Calculated properties

C17H17NO4Zn in C2, No. 5, Va_{N} center, chemical potentials set by the host's decomposition products
functional: r2SCAN+rVV10 with HSE06 band edges
formation energy with Fermi level in mid gap: 0.97 eV

Rh2NbIn in Fm-3m, No. 225
functional: r²SCAN
reflectance (450 nm): 57 %
reflectance (550 nm): 45 %
reflectance (633 nm): 48 %
reflectance (650 nm): 48 %

K2CdCr2O8·2H2O in P-1, No. 2, holes
functional: r2SCAN+SOC
highest power factor over relaxation time (300 K): 5.6 ×10¹⁰ W/(m K² s)
highest power factor over relaxation time (600 K): 8.2 ×10¹⁰ W/(m K² s)
highest power factor over relaxation time (900 K): 8.8 ×10¹⁰ W/(m K² s)

Al3O3(PO4) in R3m, No. 160, holes
functional: r2SCAN+SOC
Seebeck coefficient at 300 K (doping 1e+18 per cm³): 733 μV/K
Seebeck coefficient at 300 K (doping 1e+19 per cm³): 535 μV/K
Seebeck coefficient at 300 K (doping 1e+20 per cm³): 338 μV/K
Seebeck coefficient at 300 K (doping 1e+21 per cm³): 155 μV/K

Na2MgSi5O12 in P2/c, No. 13, Si_{Mg} center, in the growth limit that most favours this defect
functional: r2SCAN with HSE06 band edges
remark: further charges may be stable
formation energy with Fermi level in mid gap: 2.04 eV

Cs2TeF7 in C2/c, No. 15
functional: r2SCAN shifted to the HSE06 gap
refractive index at long wavelengths: 1.60
electronic permittivity: 2.55
refractive index at 589 nm: 1.54
birefringence at long wavelengths: 0.018
birefringence at 589 nm: 0.091
onset of direct absorption at 1 per μm: 1.70 eV

(001) tetragonal double perovskite Sr2CdWO6 surface in I4/m, No. 87, top layer half a layer of Sr, then O, from the bulk band edges
functional: r²SCAN
surface electron affinity: 1.0 eV

Sr2IrPt3Al4 in P-4m2, No. 115
functional: r²SCAN
resistivity at 300 K: 23 μΩ cm

Sr2CdRuO6 in C2/m, No. 12
functional: r²SCAN
states at the Fermi level per eV per atom of its element (Sr 4d): 0.089
states at the Fermi level per eV per atom of its element (Cd 4d): 0.036
states at the Fermi level per eV per atom of its element (Ru 4d): 2.14
states at the Fermi level per eV per atom of its element (O 2p): 0.52

Ca2LaCBi in P4/mmm, No. 123
functional: r2SCAN+rVV10
electrons per atom (filled shells, La 5d): 2.2
electrons per atom (filled shells, La 4f): 0.2
band centre from the Fermi level (filled shells, La 4f): -1.38 eV
electrons per atom (filled shells, C 2p): 3.7
band centre from the Fermi level (filled shells, C 2p): -1.61 eV
electrons per atom (filled shells, Bi 6s): 1.7

Ra2LuPuO6 in Fm-3m, No. 225
functional: r2SCAN+U
net magnetic moment: 0.0 μB per atom

Li4CrNbO6 in C2, No. 5
functional: r2SCAN+U
nearest neighbours (Cr–O): 1.99 Å
nearest neighbours (Nb–O): 1.99 Å
nearest neighbours (Li–O): 2.05 Å

MnNi3Cu in C2
functional: r²SCAN
formation energy: 0.0 eV per atom

V2NiAu in P4/mmm
functional: r2SCAN+SOC
magnetic anisotropy constant: -1.35 MJ/m³
magnetic anisotropy energy: -0.23 meV per magnetic atom

AuBi in Fm-3m, No. 225
functional: r2SCAN+rVV10
plasma frequency: 9.70 eV
rms Fermi velocity: 13.9 ×10⁵ m/s
resistivity times mean free path: 7.45 ×10⁻¹⁶ Ω m²

C13H11N3O3 in Pc
functional: r2SCAN+rVV10
distance to the next valence band: 0.00 eV

(100) BaMg4Zn surface in Pmma, No. 51, top layer Mg, then Mg and BaMgZn
functional: r²SCAN
work function: 3.4 eV

Ag7Al in Fm-3m, No. 225
functional: r²SCAN
elastic constant (C11): 132 GPa
elastic constant (C12): 95.6 GPa
elastic constant (C44): 50.7 GPa

GaAl3N4 in Pmn21, (110) surface, ending in GaN over AlN, from the bulk band edges
functional: r²SCAN
surface ionization energy: 6.2 eV

LaRhIr2Al4 in R-3m
functional: r²SCAN
states at the Fermi level per eV per atom of its element (La 5d): 0.74
states at the Fermi level per eV per atom of its element (La 4f): 0.090
states at the Fermi level per eV per atom of its element (Rh 4d): 0.25
states at the Fermi level per eV per atom of its element (Ir 5d): 0.31
states at the Fermi level per eV per atom of its element (Al 3p): 0.21

GaSeS in P1
functional: r2SCAN and r2SCAN+rVV10
remark: signs depend on the cell's orientation
Pockels coefficient (r52): 1.61 pm/V
Pockels coefficient (r33): -0.95 pm/V
Pockels coefficient (r53): -0.77 pm/V
Pockels coefficient (r61): -0.55 pm/V
Pockels coefficient (r31): -0.20 pm/V
Pockels coefficient (r41): 0.12 pm/V

V3SeBr7 in Cm, No. 8
functional: r2SCAN+U+rVV10
electron mass within layers: 11 m_e
electron density of states mass: 6.2 m_e
effective density of conduction states at 300 K: 3.8e+20 per cm³
distance to the next conduction band of its spin: 0.05 eV
distance to the conduction bottom of the other spin: 1.12 eV
hole mass: 4.3 m_e

Zr2Ni on a BAs (001) substrate
functional: r2SCAN with HSE06 band edges
remark: this method failed its lab check
electron barrier: 1.00 eV
hole barrier: 0.76 eV

CeSiBO5 in P3_1, No. 144
functional: r2SCAN+U and HSE06
largest shear thickness coupling k2: 0.7 %
largest clamped film e31f: 0.37 C/m²
largest harvesting figure: 1.4 GPa